DFT results

Compound & Space group & Functional & Remark & Result \\
\hline
carbon dioxide & #60 & rVV10 & doubtful: two programs disagree under rVV10 & volume of the conventional unit cell 166.8 Å³; number of atoms in the cell 12; volume per atom 13.90 Å³ \\
AlGa$_3$Mg$_2$Te$_8$ & #5 & PBEsol & - & volume of the conventional unit cell 884.4 Å³; number of formula units Z 2 \\
As$_3$GePSiZn$_2$ & #1 & MACE-MPA-0+D3(BJ) (machine-learned potential) & - & volume of the conventional unit cell 170.2 Å³; number of formula units Z 1 \\
IrMo$_2$Si$_4$Zr & #6 & PET-OMat-S (machine-learned potential) & - & volume of the conventional unit cell 120.0 Å³; number of formula units Z 1 \\